trigonal NaLaAl3Si5 (space group P3m1, no. 156)
functional: r2SCAN meta-GGA
magnetization M: 0.00 Bohr magnetons per atom

rhombohedral Ga2Al5As7 (space group R3m, no. 160)
functional: PET-OMat-S+D3(BJ) (machine-learned potential)
K0: 71 GPa